1. ZrNb<sub>2</sub>Fe<sub>5</sub> (R3m), element: Nb: r²SCAN avg. screening shift (Nb 3d5/2) -0.25 eV